First-principles data

When ZnTaPt2 in Pmm2 is calculated with PBEsol (remark: without LO-TO splitting), the highest Γ-point phonon frequency is 192 cm-1. We ran r2SCAN on BiSbOSe2 in Cmc21 and found that its density is 6.961 g/cm³, its mean NN distance is 2.462 Å, its a is 3.902 Å, its b-axis lattice constant is 16.31 Å, its unit-cell parameter c is 7.568 Å and its avg. 1NN shell distance (Se site) is 3.012 Å. We ran r2SCAN on a (100)-oriented surface of TaNb₂Ge₂ in P4/mbm, #127 (film thickness 10.2 Å) and found that its vacuum work function is 4.30 eV. When Ba₂HfZrO₆ in Fm3̄m, #225 is calculated with r2SCAN, the a is 8.370 Å, the density is 7.255 g/cm³, the mean NN distance is 2.258 Å, the minimum distance from Zr to its nearest neighbors is 2.105 Å and the longest Zr bond length in the first coordination shell is 2.105 Å.